Computed values

formula; symmetry; functional; remark; result
Li2 Si1 Zn3; P6₃/mmc; PBE; -; total spin moment 0.00 μB per formula unit
Hf3 Si5; Cmcm; r²SCAN; -; total magnetic moment 0.00 μB per formula unit
Rh1 Sm3; Pnma; PBE; 4f moments left out; total magnetic moment 0.00 μB/formula unit
Rh9(NH3)2(AsS)9; P21; rev-vdW-DF2; -; magnetic moment 0.00 μB per formula unit
Al1 Ca1 Li1; Pnma; r²SCAN; -; total magnetic moment 0.00 μB per formula unit
A-type Eu₂O₃; P3̄m1; HSE06; -; total magnetic moment 12.0 μB per formula unit
Cu1 Gd2 Rb1 S4; Cmcm; r2SCAN+rVV10; -; net moment 0.00 μB/formula unit
Se4 Sn1 Tl2 Zn1; I4̄; HSEsol; -; magnetic moment 0.00 μB per formula unit
RbOF; I4mm; r²SCAN; -; net magnetic moment 0.00 μB/formula unit
LiSr5Ag5Mn(AsO4)6; P1; r²SCAN; the magnetic order is undecided; net magnetic moment 5.00 μB/formula unit
Rb3ScF6; Fm-3m; r2SCAN+rVV10; -; net moment per formula unit 0.00 μB
Co1 O6 W1 Zn2; R3; r2SCAN+U; -; total spin moment per formula unit 0.00 μB
Cl6 K2 Mo1; Fm3̄m; PBEsol; other calculations of this phase find no net moment; magnetic moment per formula unit 2.00 μB
Mn1 O6 Re1 Sr2; Fm3̄m; PBE+U; -; magnetic moment 4.0 μB/formula unit
Fe8 Mg1 Nb3; P3m1; r²SCAN; the magnetic order is undecided; total spin moment per formula unit 15.83 μB
Ge6 Mn6 Na1; P6/mmm; PBE; -; total magnetization per formula unit 12.93 μB
Fe5 Ga1 In2; P4/mmm; r²SCAN; another spin order may be lower; magnetic moment per formula unit 13.08 μB
D03 Cu₃Al; -; r²SCAN; -; net magnetic moment 0.00 μB per formula unit
Ba2 Ni1 O6 Rh1; Fm3̄m; r2SCAN+U; -; net magnetic moment 0.00 μB per formula unit
Ba2MnSe4; Pnma; r2SCAN+rVV10; -; magnetic moment 3.00 μB/formula unit
Mo1 O3; C2/c; r²SCAN; -; total magnetic moment 0.00 μB/formula unit
F6 Fe1 Zr1; R3̄; r²SCAN; -; net magnetic moment 0.00 μB per formula unit
Bi2 Co3 Cu3 In2; Pmm2; r²SCAN; another spin order may be lower; total magnetic moment per formula unit 2.86 μB
Bi1 S2 Tl1; Fd3̄m; r2SCAN+rVV10; -; net moment 0.00 μB/formula unit
CsHgSb; Cmcm; r2SCAN+rVV10; -; magnetic moment 0.00 μB per formula unit
AgLaI; P-3m1; r2SCAN+rVV10; -; magnetic moment 0.00 μB/formula unit
Fe1 K1 Lu2 O6; R3̄; HSE06; another spin order may be lower; total spin moment 3.0 μB per formula unit
Mn5 Os4 Re1; Cmmm; r²SCAN; -; net moment 14.2 μB/formula unit
Cs2 F6 Si1; Fm3̄m; r²SCAN; -; total spin moment 0.00 μB/formula unit
PtCrHfO6; P42nm; r²SCAN; -; net moment 2.00 μB/formula unit
Bi2 Gd1 La1 Y2; C2/m; HSE06; another spin order may be lower; total magnetic moment 9.25 μB/formula unit
F5 Rb1 Sb1; P1; r2SCAN+rVV10; -; magnetic moment 0.00 μB per formula unit